Q: What does r2SCAN give for InSn in Cmmm?
A: The calculated bandgap is 0.00 eV.
When InSn (phase not stated) is measured, the band gap is 0 eV (a metal, no gap).

Task: estimate the r2SCAN with HSE06 band edges result for a Zr_Tb center in LiTbSe2 in R-3m, rhombohedral (remark: further charges may be stable; 4f levels left out).
Answer: (+/0) charge transition level above the VBM 1.85 eV and (+/0) charge transition level below the CBM 0.46 eV

Task: estimate the r2SCAN result for CuAgAl2 in Cmcm.
Answer: imaginary dielectric function ε2 (interband only) at 0.5 eV 50, imaginary dielectric function ε2 (interband only) at 0.75 eV 39, imaginary dielectric function ε2 (interband only) at 1 eV 53, imaginary dielectric function ε2 (interband only) at 1.25 eV 59, imaginary dielectric function ε2 (interband only) at 1.5 eV 54 and imaginary dielectric function ε2 (interband only) at 2 eV 43

Q: What does r2SCAN+rVV10 give for Rb3TeF in Pm-3m, cubic?
A: The ΔHf is -1.94 eV atom⁻¹.

Task: estimate the r2SCAN result for CsK3H4 in I4/mmm, tetragonal (pressurized to 4.5 GPa).
Answer: average ε∞ 2.904, zero-frequency electronic refractive index (directional average) 1.704 and birefringence (ne − no) -0.011

Q: What does r2SCAN give for SrNi5P2 in Immm, orthorhombic?
A: The unscreened plasma energy of the conduction electrons is 3.16 eV, the minimum Drude plasma frequency over polarization directions is 2.73 eV, the lowest plasmon excitation energy is 16.59 eV, the localised surface plasmon Q factor (−ε1/ε2) for 633 nm light is 0.22, the solar absorptance of an opaque sample is 43 % and the daylight transmittance of a 10 nm film is 33 %.

Q: What does r2SCAN give for CaMgSn in P-62m, hexagonal?
A: The average on-site IFC (Ca) is 59 N/m, the average on-site IFC (Mg) is 58 N/m and the average on-site IFC (Sn) is 84 N/m.

Q: What does optB88-vdW give for Tl2TaSI5 in I4mm?
A: The conduction-band effective mass is 0.75 m0.

Q: What does r2SCAN give for TiFeB3 in Cmcm, orthorhombic?
A: The (ρλ)_max (worst transport axis) is 34.1 ×10⁻¹⁶ Ω m².

Task: estimate the HSE06 result for Mg6Ga3Si2Ge in C2, monoclinic (-1.6% equibiaxial strain in (001)).
Answer: V/N 19.1 Å³/atom

Q: What does r2SCAN+rVV10 with HSE06 band edges give for the Cu (001)–WO3 (−101) interface?
A: The electron injection barrier is 0.0387 eV.

Task: estimate the r2SCAN result for hexagonal Laves phase zirconium dialuminide(10-11) surface (terminated by a half layer of Zr, with 2 Al beneath).
Answer: vacuum work function 3.99 eV

Task: estimate the PBEsol result for TiAl3-type TaNi3.
Answer: phonon-limited basal-plane resistivity at 300 K 8.479 μΩ cm, phonon contribution to the c-axis resistivity at 300 K 12.37 μΩ cm, EPC constant λ 0.153 and mean free path le of conduction electrons at 300 K 14.72 nm

Task: estimate the r2SCAN result for tetragonal tin monoxide.
Answer: magnetic moment 0.00 Bohr magnetons per atom

Task: estimate the r2SCAN result for a dilute As solute in NiSi2 in Fm-3m (remark: it replaces Si; with a chemical potential of -0.1 eV for the replaced atom).
Answer: ΔH_sol (elemental solute reference) 0.81 eV

Task: estimate the HSE03 result for RhCd2 in P4/mmm.
Answer: average DOS within approximately ±0.4 eV of the Fermi level 0.268 states/eV per atom, GH 43.77 GPa, E_VRH 113.4 GPa, highest Γ-point phonon frequency of the simulation cell 222.1 cm-1, isotropic Poisson ratio (VRH) 0.296 and isotropic aggregate VP 4.172 km s⁻¹